DFT results

At the r2SCAN meta-GGA level, Zr$_4$Nb$_2$Ge$_3$C$_3$ (#15) shows a N(E$_F$) of 0.39 per eV per atom.

According to r2SCAN meta-GGA, YMgGa4 (Immm) has a N(E$_F$) of 0.30 per eV per atom.

According to r2SCAN meta-GGA, Ni$_2$PdPt (#123) has a N(E$_F$) of 1.20 per eV per atom.

At the r2SCAN meta-GGA level, CaAuSi (#194) shows a N(E$_F$) of 0.44 per eV per atom.

At the r2SCAN meta-GGA level, La$_{11}$Mg$_9$Ag$_4$ (#65) shows a N(E$_F$) of 0.91 per eV per atom.

At the r2SCAN meta-GGA level, C15 CaNi$_2$ shows a N(E$_F$) of 0.74 per eV per atom.

At the r2SCAN meta-GGA level, Hf$_4$Ru$_5$Al (#123) shows a N(E$_F$) of 0.19 per eV per atom.

At the r2SCAN meta-GGA level, Mg2Au2Al (P4/mbm) shows a N(E$_F$) of 0.32 per eV per atom.

At the r2SCAN meta-GGA level, Hf$_5$NbZn$_4$ (#123) shows a N(E$_F$) of 0.67 per eV per atom.

At the r2SCAN meta-GGA level, Sc3MgRu2 (P4/mmm) shows a N(E$_F$) of 0.60 per eV per atom.

According to r2SCAN meta-GGA, CrPd$_{14}$Bi (#123) has a N(E$_F$) of 1.27 per eV per atom.

According to r²SCAN+rVV10, Ti$_2$Te$_3$ (#163) has a N(E$_F$) of 0.46 per eV per atom.

According to r2SCAN meta-GGA, La3TiIn12 (P4/mmm) has a N(E$_F$) of 0.51 per eV per atom.

At the r2SCAN meta-GGA level, YPt$_7$P$_2$ (#139) shows a N(E$_F$) of 0.35 per eV per atom.

According to r2SCAN meta-GGA, Ti$_5$Sn$_2$C$_3$ (#166) has a N(E$_F$) of 0.33 per eV per atom.

According to r2SCAN meta-GGA, Nb$_2$AuC (#160) has a N(E$_F$) of 0.68 per eV per atom.